Computed values

We ran PET-MAD-S 1.6 (machine-learned potential) on Rb4BeP2 [R-3m] and found that its shear modulus (Hill average) is 6.97 GPa, its Young's modulus (Hill average) is 18.45 GPa, its elastic constant C11 is 28.24 GPa, its elastic constant C12 is 13.04 GPa, its elastic constant C13 is 8.56 GPa and its elastic constant C33 is 40.36 GPa.
We ran PET-MAD-S 1.6 (machine-learned potential) on Pd4Ag2Au3 [Immm] and found that its shear modulus (Hill average) is 37.05 GPa, its Young's modulus (Hill average) is 101.4 GPa, its Poisson's ratio (Hill average) is 0.368, its longitudinal speed of sound in a polycrystal is 3.575 km/s, its transverse speed of sound in a polycrystal is 1.633 km/s and its elastic Debye temperature is 215.8 K.
We ran PET-OMat-S (machine-learned potential) on MgCd4Te5 [I-4] and found that its shear modulus (Hill average) is 12.52 GPa, its Young's modulus (Hill average) is 33.53 GPa, its elastic constant C11 is 48.27 GPa, its elastic constant C12 is 26.21 GPa, its elastic constant C13 is 29.80 GPa and its elastic constant C33 is 44.55 GPa.
We ran PET-MAD-S 1.6 (machine-learned potential) on Nb2Pt3 [Immm] and found that its shear modulus (Hill average) is 97.23 GPa, its Young's modulus (Hill average) is 252.4 GPa, its Poisson's ratio (Hill average) is 0.298, its longitudinal speed of sound in a polycrystal is 4.609 km/s, its transverse speed of sound in a polycrystal is 2.472 km/s and its elastic Debye temperature is 325.5 K.
We ran DFT (PBEsol) on In5GaAlAsSb6 [Cm] and found that its shear modulus (Hill average) is 23.46 GPa, its Young's modulus (Hill average) is 60.24 GPa, its highest zone-centre vibration of the computed cell is 302.1 cm⁻¹, its energy of mixing from Ga6AlAsSb6 and In6AlAsSb6 in the Imm2 structure is 2.265 meV/atom, its Poisson's ratio (Hill average) is 0.284 and its Vickers hardness (empirical estimate) is 3.542 GPa.
We ran MACE-MPA-0 (machine-learned potential) on AgGaGeO4 [I-4] and found that its shear modulus (Hill average) is 21.23 GPa, its Young's modulus (Hill average) is 56.52 GPa, its elastic constant C11 is 89.28 GPa, its elastic constant C12 is 38.30 GPa, its elastic constant C13 is 45.90 GPa and its elastic constant C33 is 66.61 GPa.
We ran PET-OMat-S (machine-learned potential) on Nb3IrPt2 [P4/mmm] and found that its shear modulus (Hill average) is 106.9 GPa, its Young's modulus (Hill average) is 277.2 GPa, its elastic constant C11 is 428.1 GPa, its elastic constant C12 is 86.05 GPa, its elastic constant C13 is 154.9 GPa and its elastic constant C33 is 394.9 GPa.
We ran Stillinger-Weber (force field) on Cd4Zn2Se2TeS3 [P1] and found that its shear modulus (Hill average) is 33.84 GPa, its Young's modulus (Hill average) is 85.93 GPa, its highest zone-centre vibration of the computed cell is 417.4 cm⁻¹, its energy of mixing from Cd2ZnSeTe2 and Cd2ZnSeS2 in the Cmc21 structure is 12.80 meV/atom, its Poisson's ratio (Hill average) is 0.270 and its longitudinal speed of sound in a polycrystal is 4.529 km/s.
We ran PET-OMat-S (machine-learned potential) on K2TlBr3 [Immm] and found that its shear modulus (Hill average) is 7.21 GPa, its Young's modulus (Hill average) is 18.49 GPa, its Poisson's ratio (Hill average) is 0.282, its longitudinal speed of sound in a polycrystal is 2.505 km/s, its transverse speed of sound in a polycrystal is 1.379 km/s and its elastic Debye temperature is 135.9 K.
Experiment gives Mg2SiO4 (Pnma) a shear modulus of 81.6 GPa (300 K). Experiment gives Mg2SiO4 (forsterite, Pnma) a Young's modulus of 201.39 GPa. We ran SevenNet-0+D3(BJ) (machine-learned potential) on Mg2SiO4 [P-3m1] and found that its shear modulus (Hill average) is 67.44 GPa, its Young's modulus (Hill average) is 168.8 GPa, its elastic constant C11 is 170.1 GPa, its elastic constant C12 is 72.09 GPa, its elastic constant C13 is 62.09 GPa and its elastic constant C33 is 312.6 GPa.
We ran SevenNet-0 (machine-learned potential) on Cd6S5Se [P31m] and found that its shear modulus (Hill average) is 13.53 GPa, its Young's modulus (Hill average) is 37.23 GPa, its elastic constant C11 is 68.43 GPa, its elastic constant C12 is 43.16 GPa, its elastic constant C13 is 36.42 GPa and its elastic constant C33 is 79.94 GPa.
When BaCa2AlO4F [I4/mcm] is calculated with SevenNet-0 (machine-learned potential), the shear modulus (Hill average) is 56.63 GPa, the Young's modulus (Hill average) is 141.7 GPa, the elastic constant C11 is 165.9 GPa, the elastic constant C12 is 56.01 GPa, the elastic constant C13 is 51.21 GPa and the elastic constant C33 is 209.3 GPa.